| compound | space group | theory | unit-cell volume [Å³] | number of atoms in the cell |
|---|---|---|---|---|
| tetragonal ZnTl2SiP4 | I-42m, No. 121 | B3LYP+SOC | 381.3 | 16 |